Computed values

Formula; Space group; Method; P-site Vzz [×10²¹ V/m²]; Asymmetry parameter of the electric field gradient at P; S-site Vzz [×10²¹ V/m²]; Asymmetry parameter of the electric field gradient at S; Magnitude of e²qQ/h at the S site [MHz]; Highest S NQR frequency [MHz]
La8PTe4S3; R-3m; r2SCAN+rVV10; 0.22; 0.00; 0.25; 0.62; 0.419; 0.223